First-principles data

HfSi2O6 (C2/c), interstitial C by r2SCAN => lattice volume expansion due to a single carbon interstitial 5.1 Å3, change in total magnetic moment of the cell on adding one C atom 0.00 μB